{"formula": "Ca3ZnGe5O14", "sg": "P321", "case": "electrons", "xc": "HSE06 + spin-orbit coupling", "highest power factor over relaxation time (300 K) [×10¹⁰ W/(m K² s)]": 2.6, "highest power factor over relaxation time (600 K) [×10¹⁰ W/(m K² s)]": 7.1, "highest power factor over relaxation time (900 K) [×10¹⁰ W/(m K² s)]": 13}
{"formula": "Ti2PtCu", "sg": "I4/mmm", "xc": "DFT (r2SCAN)", "volume [Å³/atom]": 15}
{"formula": "rhombohedral MgNi2IrO6", "sg": "R3", "xc": "r2SCAN+U", "bulk modulus [GPa]": 170}
{"formula": "monoclinic KPu2SnCl8", "sg": "P2/m", "xc": "r2SCAN+U", "spin polarisation of current [%]": 100}